Calculated properties

Ta4Mn9Co3 (P-6m2)
functional: PBE
volume of the unit cell: 209.3 Å³
number of atoms in the cell: 16

monoclinic KSr$_2$LaGe$_2$Se$_2$S$_6$ (P2$_1$/m, no. 11)
functional: PBEsol
unit-cell volume: 721.8 Å³
number of atoms in the cell: 28

orthorhombic Zr$_2$RuPtNi$_2$Si$_4$ (C222, no. 21)
functional: MACE-MPA-0 (machine-learned potential)
unit cell volume (20 atoms): 295.9 Å³

cubic iridium trioxide (Im$\bar{3}$, no. 204)
functional: r2SCAN
unit cell volume (Z = 8): 368.3 Å³

orthorhombic Cr$_3$Pt$_4$Ga (Cmmm, no. 65)
functional: r2SCAN
conventional cell volume: 232.0 Å³
number of atoms in the cell: 16

tetragonal SrBe$_2$P$_2$ (I4/mmm, no. 139)
functional: r2SCAN+rVV10
unit-cell volume: 166.9 Å³
number of formula units Z: 2

orthorhombic Ba$_2$GaSn (Amm2, no. 38)
functional: r2SCAN
cell volume (8 atoms): 304.6 Å³

tetragonal CrAgAl$_2$ (P4/mmm, no. 123)
functional: r2SCAN
unit-cell volume: 1195 Å³
number of formula units Z: 20

Cd3Hg2Se5 (R3m)
functional: PBEsol
unit-cell volume (hexagonal axes): 852.3 Å³
number of formula units Z: 3

NbIrAl2 (I-4m2)
functional: PET-OMat-S (machine-learned potential)
cell volume V (8 atoms): 124.3 Å³

hexagonal ZrNbGaC (P$\bar{6}$m2, no. 187)
functional: PET-MAD-S 1.6 (machine-learned potential)
cell volume (8 atoms): 125.2 Å³

Mg2ZnSSe2 (Imm2)
functional: mBEEF
unit cell volume: 288.3 Å³
number of atoms in the cell: 12

trigonal Mg$_8$Ta$_3$NbO$_{18}$ (P3, no. 143)
functional: MACE-MPA-0 (machine-learned potential)
unit cell volume: 336.2 Å³
number of formula units Z: 1

Li3MoBr6 (R32)
functional: r2SCAN+D4
conventional cell volume (hexagonal axes): 1412 Å³
number of formula units Z: 6

MnFeSe2I (P-1)
functional: r2SCAN+rVV10
unit cell volume (80 atoms): 2223 Å³

Sc2IrAl (P4/mmm)
functional: r2SCAN
unit cell volume: 71.73 Å³
number of formula units Z: 1
volume per atom: 17.93 Å³

orthorhombic Rb$_3$KHg$_2$O$_4$ (Amm2, no. 38)
functional: MACE-MPA-0 (machine-learned potential)
cell volume: 500.2 Å³
number of formula units Z: 2

cubic Ag$_2$In (Fd$\bar{3}$m, no. 227)
functional: r2SCAN
unit cell volume (24 atoms): 481.3 Å³

monoclinic Na$_4$BaSrCd$_2$Sb$_4$ (Pm, no. 6)
functional: PBEsol
cell volume: 355.0 Å³
number of atoms in the cell: 12

trigonal strontium disilicide (P$\bar{3}$m1, no. 164)
functional: r2SCAN
volume of the unit cell: 70.46 Å³
number of atoms in the cell: 3

rhombohedral barium sulfide (R3m, no. 160)
functional: r2SCAN
cell volume (hexagonal axes, 12 atoms): 395.3 Å³
volume per atom: 32.94 Å³

orthorhombic Cs$_4$Ge(P$_2$Se$_6$)$_2$ (Pca2$_1$, no. 29)
functional: HSE06
remark: it relaxed far from the starting structure
conventional cell volume (84 atoms): 3021 Å³
volume per atom: 35.97 Å³

Ba8Si2Te7 (P2/c)
functional: r2SCAN+rVV10
unit cell volume: 2866 Å³
number of formula units Z: 4

trigonal PdCuC (P3m1, no. 156)
functional: r2SCAN
conventional cell volume: 34.26 Å³
number of atoms in the cell: 3
volume per atom: 11.42 Å³

tetragonal Sc$_2$Ir$_5$SnB$_2$ (P4/mbm, no. 127)
functional: r2SCAN
unit-cell volume (20 atoms): 281.6 Å³
volume per atom: 14.08 Å³

tetragonal ordered CdSe$_{0.5}$Te$_{0.5}$ (P$\bar{4}$m2, no. 115)
functional: PBE
volume of the unit cell: 132.1 Å³
number of atoms in the cell: 4

monoclinic arsenic pentachloride (P2$_1$/c, no. 14)
functional: rVV10
volume of the conventional unit cell (48 atoms): 1242 Å³

orthorhombic TiVO$_4$ (Pmma, no. 51)
functional: r2SCAN
cell volume V: 134.1 Å³
number of formula units Z: 2

rhombohedral CaSiH (R$\bar{3}$m, no. 166)
functional: r2SCAN+rVV10
volume of the conventional unit cell (hexagonal axes): 317.3 Å³
number of formula units Z: 6

trigonal Tl$_3$Ga$_3$S$_3$Te$_2$Se (P31m, no. 157)
functional: rVV10
unit cell volume: 348.1 Å³
number of atoms in the cell: 12
volume per atom: 29.01 Å³

rhombohedral cadmium phosphorus triselenide (R$\bar{3}$, no. 148)
functional: HSE06+D3
unit cell volume (hexagonal axes): 702.9 Å³
number of formula units Z: 3
volume per atom: 23.43 Å³

rhombohedral BaCu$_2$Zn (R$\bar{3}$m, no. 166)
functional: PBEsol
volume of the unit cell (hexagonal axes, 12 atoms): 258.4 Å³